First-principles data

Compound, Symmetry, System, Theory, Result
Pd2InF8 (palladium indium fluoride), "C2/m, #12", +0.5% axial strain in the [010] direction, optB88-vdW, DOS near EF (about ±0.4 eV) 0.241 states/eV per atom
Rb2TeBr4I2, C2/m, on the lattice of K2TeBr4I2, HSE06, computed minimum direct energy gap 2.558 eV
Co-Pd-Pt compound CoPd4Pt3, "C2/m, #12", -, r2SCAN+SOC, spin magnetization 0.45 T
Y6GaSi2 (yttrium gallium silicide), "Immm, #71", -, r2SCAN, E_f -0.61 eV atom⁻¹
CrSn(PO4)2, "P21/m, #11", -, r2SCAN+U, "root-mean-square displacement of chromium atoms along a at 298 K 0.097 Å; u_rms(Cr) along b at 298 K 0.078 Å; u_rms,∥c(Cr, 298 K) 0.088 Å; root-mean-square displacement of tin atoms along a at 298 K 0.076 Å; u_rms(Sn) along b at 298 K 0.070 Å; u_rms,∥c(Sn, 298 K) 0.076 Å"
Ti-Rh-Sn compound TiRhSn, "Cm, #8", T = 300 K, r2SCAN, 50% thermal conductivity accumulation frequency 59 1/cm; 90% thermal conductivity accumulation frequency 127 1/cm
Co-Ru-Al compound Co4RuAl5, "P4/mmm, #123", -, r2SCAN, B0 179 GPa
NbF3 (niobium fluoride), "Ibam, #72", -, r2SCAN, E_f -2.96 eV atom⁻¹
Ca-Mg-Ni compound CaMg2Ni2, "I4/mmm, #139", -, r2SCAN, plasma energy 4.55 eV; Fermi-surface rms average of vF 5.55 ×10⁵ m/s; resistivity–mean free path product (ρλ) 14.0 ×10⁻¹⁶ Ω m²; min. plasma freq. 4.14 eV; largest principal value of ωp 5.29 eV; resistivity–mean free path product along the best axis 9.74 ×10⁻¹⁶ Ω m²
Ti-Ta compound TiTa, "P21/m, #11", -, r2SCAN, D(EF) with spin-orbit interaction 1.14 per eV per atom; spin-orbit-corrected cohesive energy E_coh 6.03 eV atom⁻¹
Zr3CoIn, C2/m, -, r2SCAN, average volume per atom 20.4 Å³/atom
Y-Ni-Cu-Al compound Y3NiCu2Al3, "P-62m, #189", -, PBEsol, average volume per atom 18.2 Å³/atom